First-principles data

| Formula | Case | Functional | Density of states N(E) averaged over approximately E<sub>F</sub> ± 0.2 eV [states/eV per atom] | Strain-induced change in total energy [meV/atom] | Uniaxial stress σ (positive in tension) [GPa] |
|---|---|---|---|---|---|
| B1 NSc | uniaxial strain ε = +1% along [001] | DFT (PBE) | 0.019 | 1.072 | 3.301 |